r2SCAN+rVV10 predicts that InTe2Y (No. 166) has a total spin moment per formula unit of 0.00 μB.

r2SCAN+rVV10 gives Cd2Cu2GeS10Zn5 (No. 25) a total spin moment per formula unit of 0.00 μB.

LDA gives Co3Ir3W2 (No. 38) a total spin moment per formula unit of 0.00 μB.

r2SCAN+rVV10 gives Ni2Te (No. 63) (remark: the magnetic order is undecided) a total spin moment per formula unit of 0.00 μB.

r²SCAN gives Ni2Pt7 (No. 162) a total spin moment per formula unit of 0.00 μB.

r²SCAN gives Li2MgO6Rh2 (No. 12) a total spin moment per formula unit of 0.00 μB.

r²SCAN predicts that Co4Ta (No. 87) (remark: another spin order may be lower) has a total spin moment per formula unit of 5.43 μB.

GGA-PBEsol predicts that AgMnTe2 (R3m) (remark: not the ground state) has a total spin moment per formula unit of 3.93 μB.

GGA-PBE predicts that GdRhSi (No. 187) has a total spin moment per formula unit of 0.00 μB.

r²SCAN gives AgK3Se8Sn3 (No. 125) a total spin moment per formula unit of 0.00 μB.

r²SCAN predicts that La2AgF8 (C2/m) has a total spin moment per formula unit of 0.00 μB.

r²SCAN gives MgMnNi4 (No. 216) a total spin moment per formula unit of 5.96 μB.

r²SCAN predicts that Au4LaSr3 (No. 229) has a total spin moment per formula unit of 0.00 μB.

r2SCAN+rVV10 gives Na2Ba3PaS6 (C2/m) a total spin moment per formula unit of 1.00 μB.

r2SCAN+rVV10 gives CeCl3H9N3 (No. 2) a total spin moment per formula unit of 1.00 μB.

HISS predicts that UAsS (P4/nmm) has a total spin moment per formula unit of 2.67 μB.

r2SCAN+D4 gives vanadium(IV) selenide (VSe2) (No. 205) a total spin moment per formula unit of 3.0 μB.

r²SCAN gives monolithium phosphate (LiH2PO4) (No. 33) a total spin moment per formula unit of 0.00 μB.

r²SCAN gives Au4BaGa4 (No. 97) a total spin moment per formula unit of 0.00 μB.

r²SCAN gives FeGaNb4 (No. 124) a total spin moment per formula unit of 0.00 μB.

r2SCAN+rVV10 gives hexagonal antiperovskite Ba3NSb (No. 194) a total spin moment per formula unit of 0.00 μB.

r2SCAN+rVV10 gives Cd32SnTe31 (No. 215) a total spin moment per formula unit of 2.00 μB.

r²SCAN gives MnZnGe (Pnma) a total spin moment per formula unit of 0.00 μB.

r²SCAN gives Fe2O9RuSr3 (No. 164) a total spin moment per formula unit of 0.00 μB.